1. Ca4Al3B3O12Te (P-43n): a learned potential, on a structure that the potential relaxed and DFT didn't volume by a learned potential, on a structure that it relaxed and DFT didn't 14.16 Å³ per atom, formation energy by a learned potential, on a structure that it relaxed and DFT didn't -3.103 eV per atom, energy above rivals by a learned potential, on a structure that it relaxed and DFT didn't 69 meV per atom
2. Y₂HgO₂ (I4/mmm, no. 139): a learned potential, on a structure that the potential relaxed and DFT didn't volume by a learned potential, on a structure that it relaxed and DFT didn't 18.11 Å³ per atom, formation energy by a learned potential, on a structure that it relaxed and DFT didn't -2.809 eV per atom, energy above rivals by a learned potential, on a structure that it relaxed and DFT didn't 63 meV per atom
3. Sr2S3O11 (P1): a learned potential, on a structure that the potential relaxed and DFT didn't volume by a learned potential, on a structure that it relaxed and DFT didn't 14.30 Å³ per atom, formation energy by a learned potential, on a structure that it relaxed and DFT didn't -2.212 eV per atom, energy above rivals by a learned potential, on a structure that it relaxed and DFT didn't 29 meV per atom
4. Rb₆Lu₅ScF₂₄ (Amm2, no. 38): a learned potential, on a structure that the potential relaxed and DFT didn't volume by a learned potential, on a structure that it relaxed and DFT didn't 19.37 Å³ per atom, formation energy by a learned potential, on a structure that it relaxed and DFT didn't -3.925 eV per atom, energy above rivals by a learned potential, on a structure that it relaxed and DFT didn't 48 meV per atom
5. Li5InB4 (Pmm2): a learned potential, on a structure that the potential relaxed and DFT didn't volume by a learned potential, on a structure that it relaxed and DFT didn't 12.70 Å³ per atom, formation energy by a learned potential, on a structure that it relaxed and DFT didn't -0.189 eV per atom, energy above rivals by a learned potential, on a structure that it relaxed and DFT didn't 63 meV per atom
6. V₂WC₂ (Pbcn, no. 60): a learned potential, on a structure that the potential relaxed and DFT didn't volume by a learned potential, on a structure that it relaxed and DFT didn't 10.63 Å³ per atom, formation energy by a learned potential, on a structure that it relaxed and DFT didn't -0.394 eV per atom, energy above rivals by a learned potential, on a structure that it relaxed and DFT didn't 56 meV per atom
7. Pr₂AlN₃ (Cmc2₁, no. 36): a learned potential, on a structure that the potential relaxed and DFT didn't volume by a learned potential, on a structure that it relaxed and DFT didn't 15.21 Å³ per atom, formation energy by a learned potential, on a structure that it relaxed and DFT didn't -1.420 eV per atom, energy above rivals by a learned potential, on a structure that it relaxed and DFT didn't 163 meV per atom
8. K₂CoO₃ (Cmcm, no. 63): a learned potential, on a structure that the potential relaxed and DFT didn't volume by a learned potential, on a structure that it relaxed and DFT didn't 19.57 Å³ per atom, formation energy by a learned potential, on a structure that it relaxed and DFT didn't -1.225 eV per atom, energy above rivals by a learned potential, on a structure that it relaxed and DFT didn't 217 meV per atom
9. CaBe₂B₂O₆ (P1, no. 1): a learned potential, on a structure that the potential relaxed and DFT didn't volume by a learned potential, on a structure that it relaxed and DFT didn't 8.39 Å³ per atom, formation energy by a learned potential, on a structure that it relaxed and DFT didn't -3.008 eV per atom, energy above rivals by a learned potential, on a structure that it relaxed and DFT didn't 90 meV per atom